Computed values

DFT-r2SCAN gives PtLa2CaO6 (space group P2_1/c) an elastic constant (C11) of 220 GPa, an elastic constant (C12) of 145 GPa, an elastic constant (C13) of 98.3 GPa, an elastic constant (C22) of 218 GPa, an elastic constant (C23) of 98.1 GPa and an elastic constant (C33) of 244 GPa. DFT-r2SCAN gives NpCs6O6 (space group R-3) a magnetisation of 0.036 T. DFT-r2SCAN gives GaCo2Ca (space group R-3m) a bulk modulus of 78 GPa. r2SCAN+rVV10 gives Pd3P2S8 (space group P-3m1) a bulk over shear modulus of 1.77, a longitudinal sound speed of 3.06 km/s, a transverse sound speed of 1.74 km/s, a mean sound speed of 1.93 km/s, a Debye temperature of 202 K and a minimum lattice thermal conductivity of 0.45 W/(m K). DFT-r2SCAN gives HgZnCd2Be2S6 (space group Cm) (+0.75% [100]/[010] shear strain) (remark: without LO-TO splitting) a top optical phonon of 605 cm-1. r2SCAN+rVV10 gives I41md NbAs(101) on P63/mmc Ti2AlN(0001) a work of separation of 3.99 J/m², a shortest distance across of 2.36 Å and a contact potential of -0.438 eV. DFT-r2SCAN gives LiLuTe2 (space group P-3m1) a calculated band gap of 1.37 eV. DFT-HSE06 gives the PuB12(0 0 1) surface (space group Fm-3m) (7.4 Å thick film) a net moment of 0.49 μB/atom.